{"formula": "Ag2SrSiSe2S2", "sg": "C2, monoclinic", "xc": "DFT-r2SCAN", "occupied S 3p band centre relative to the VBM [eV]": -4.11}
{"formula": "Bi3GaBa3", "sg": "Cmce, orthorhombic", "xc": "r2SCAN+rVV10", "occupied Bi 6s band centre relative to the VBM [eV]": -10.20, "6p orbital population per Bi atom (occupied states)": 4.4, "occupied Bi 6p band centre relative to the VBM [eV]": -1.46}
{"formula": "Bi2S2BrCl", "sg": "Pmm2, orthorhombic", "xc": "r2SCAN+rVV10", "occupied Br 4p band centre relative to the VBM [eV]": -1.88, "3p orbital population per Cl atom (occupied states)": 5.5, "occupied Cl 3p band centre relative to the VBM [eV]": -2.37}
{"formula": "RbMnPaSe4", "sg": "P21/m", "xc": "r2SCAN+rVV10", "occupied Pa 5f band centre relative to the VBM [eV]": -1.68, "4p orbital population per Se atom (occupied states)": 4.6, "occupied Se 4p band centre relative to the VBM [eV]": -2.65}
{"formula": "NiCs6Si2S8", "sg": "P-1, triclinic", "xc": "r2SCAN+rVV10", "occupied S 3p band centre relative to the VBM [eV]": -2.43}
{"formula": "MnBi6Se10", "sg": "R-3m, rhombohedral", "xc": "r2SCAN+rVV10", "occupied Se 4p band centre relative to the VBM [eV]": -2.57}